Simulation summary

formula & symmetry & theory & result \\
\hline
B$_2$CS & I-42d & sX-LDA & theoretical band gap 1.84 eV \\
Hg$_2$VO$_3$(PO$_4$) & Cm & DFT (r2SCAN) & formation energy -1.73 eV per atom \\
CdPu$_4$O$_{12}$ & C2/m & DFT (r2SCAN) & volume 16.5 Å³ per atom \\
V$_3$Ga$_2$C & P4$_1$32 & DFT (r2SCAN) & bulk modulus 206 GPa \\